First-principles data

DFT-r2SCAN run on Sr2Ca3Lu4O11 [C2/m] finished: calculated minimum direct band gap = 4.03 eV
r²SCAN+U run on FeSn(BO3)2 [R-3] finished: calculated minimum direct band gap = 2.46 eV
DFT-HSE06 run on Li5Sc2TaO8 [C2] finished: calculated minimum direct band gap = 5.44 eV, ρ = 4.65 g/cm^3
DFT-HSE06 run on ordered TaO2I0.5Cl0.5 [Amm2] finished: calculated minimum direct band gap = 1.89 eV
DFT-HSE06 run on Mn3O2F2 [C2/m] finished: calculated minimum direct band gap = 1.53 eV
DFT-HSE06 run on LiSrBi [Pnma] finished: calculated minimum direct band gap = 1.04 eV, calculated E_gap with SO coupling = 0.48 eV
DFT-HSE06 run on N2IO6Br [P1] finished: calculated minimum direct band gap = 3.35 eV
DFT-HSE06 run on NaZn4As3 [R-3m] finished: calculated minimum direct band gap = 0.80 eV
DFT-HSE06 run on Sr2ClF3 [P-3m1] finished: calculated minimum direct band gap = 7.57 eV
DFT-HSE06 run on Ba2RhTaO6 [Fm-3m] finished: calculated minimum direct band gap = 3.05 eV
DFT-HSE06 run on Sc2Ta4O2Se11 [C2/m] finished: calculated minimum direct band gap = 0.22 eV
DFT-HSE06 run on Sr2ZnN2 [I4/mmm] finished: calculated minimum direct band gap = 1.67 eV, ρ = 4.69 g/cm^3, E_hull (compound itself excluded from the hull) = -115 meV atom⁻¹
DFT-r2SCAN run on Co8S9Cl60 [P2] finished: calculated minimum direct band gap = 1.72 eV
DFT-HSE06 run on ordered In0.5Al1.5Te3 [P1] finished: calculated minimum direct band gap = 1.79 eV, ρ = 4.73 g/cm^3
r²SCAN+rVV10 run on RaS·2H2O [P4mm] finished: calculated minimum direct band gap = 4.02 eV
DFT-PBE run on TbVO4 [I41/amd] (remark: 4f levels left out) finished: calculated minimum direct band gap = 2.91 eV
r²SCAN+rVV10 run on PbAs2Te4 [R-3m] finished: calculated minimum direct band gap = 0.81 eV
DFT-HSE06 run on AuSbTe [C2/c] finished: calculated minimum direct band gap = 0.70 eV
B3LYP run on FeS2O6F2 [C2] finished: calculated minimum direct band gap = 3.94 eV, ρ = 2.66 g/cm^3
HSEsol run on KPbBr3 [Cmcm] finished: calculated minimum direct band gap = 4.37 eV, ρ = 4.86 g/cm^3
HSE06+D3 run on NbSe2Cl2 [C2/m] finished: calculated minimum direct band gap = 1.45 eV, ρ = 4.85 g/cm^3, E_hull (compound itself excluded from the hull) = -18 meV atom⁻¹
DFT-HSE06 run on monoclinic CuF2 finished: calculated minimum direct band gap = 4.86 eV
HSE06+D3 run on AlOCl [Pmmn] finished: calculated minimum direct band gap = 7.75 eV, ρ = 3.00 g/cm^3, E_hull (compound itself excluded from the hull) = 14 meV atom⁻¹ [experiment: density = 2.6 g/cm³ (powder, X-ray density, X-ray diffraction)]
DFT-HSE06 run on KAsTe2 [C2/c] finished: calculated minimum direct band gap = 1.80 eV